First-principles data

We ran HSE on C₅H₄N₂O₅Pb in #14 and found that its computed lowest direct bandgap is 4.56 eV, its computed SOC-corrected band gap is 4.52 eV and its computed direct band gap with SOC is 4.52 eV.